Calculated properties

AgCuCdSnSe4 [#82] by r²SCAN => volume of the unit cell 419.5 Å³, number of atoms in the cell 16, volume per atom 26.22 Å³